First-principles data

| crystal | symmetry | method | refractive index at 589 nm (at 8° from c) | refractive index at 589 nm (at 12° from b) | refractive index at 589 nm (at 18° from a) |
|---|---|---|---|---|---|
| RbFe(SO4)2 | C2/m | r2SCAN+U shifted to the HSE06 gap | 1.69 | 1.71 | 1.71 |